r2SCAN run on ReAlSi (I4mm) finished: density = 9.92 g/cm³, energy above competing phases = 15 meV/atom
r2SCAN run on Sc₃Ti (P6₃/mmc) finished: quadrupole coupling size (Ti) = 6.99 MHz, highest NQR line (Ti) = 1.50 MHz
AMSET in r2SCAN with spin-orbit coupling run on ordered Ge₀.₇₅Si₀.₂₅ (P-4m2), temperature: 300, carriers: holes, doping: 19 finished: mobility of holes at 300 K by AMSET = 4867 cm²/(V s), Seebeck coefficient with 10¹⁹ holes per cm³ at 300 K by AMSET = 250 μV/K, peak power factor with holes at 300 K by AMSET = 47.9 μW/(cm K²)
r2SCAN+rVV10 run on InAlAs2 (R3m) finished: gap slope with pressure = 88.7 meV/GPa, calculated gap slope with log volume = -6.02 eV, calculated least direct gap slope with log volume = -6.02 eV, hydrostatic bulk modulus = 67.8 GPa
r2SCAN+U run on BaCr₂O₄ (Pmmn) finished: energy above hull = 0.0 meV/atom, density = 5.37 g/cm³ [measured: BaCr2O4 (orthorhombic): density 4.9 g/cm³]
PBEsol run on Ni₃Se₄O₁₀Cl₂ (C2/m) (remark: not the ground state) finished: bulk modulus = 46 GPa
r2SCAN run on ScZrS₃ (P-6c2) finished: unscreened plasma energy of free electrons = 2.84 eV, least unscreened plasma energy over polarisations = 1.56 eV, lowest plasmon = 19.64 eV, interband onset = 0.66 eV, sunlight absorbed by an opaque piece = 70 %, daylight through a 10 nm film = 67 %
MACE-MPA-0 (machine-learned potential) run on Fe₂Co₂Cu₅Au₃ (Cm), -1.5% biaxial strain in (001), no Poisson relaxation finished: energy relative to the unstrained cell = 6.193 meV/atom, mean in-plane stress, positive in tension = -5.102 GPa